DFT results

PtCrV6 in #38 by r2SCAN => magnetization 0.027 T, Fermi-level spin polarization 18 %
PdGeS3 in C2/m by r2SCAN+rVV10 => elastic modulus c11 35.7 GPa, elastic modulus c12 10.0 GPa, elastic modulus c13 12.2 GPa, elastic modulus c22 155 GPa, elastic modulus c23 19.8 GPa, elastic modulus c33 34.5 GPa
MnCaI4 in #12 by r2SCAN+rVV10 => sliding energy barrier 1.05 meV/Å^2, interlayer sliding barrier (at the harder gap if there are two) 1.05 meV/Å^2
CdAuCs2I in #129, at 4 GPa by PBEsol => lowest zone-center optical phonon frequency (negative if imaginary) 13.68 cm⁻¹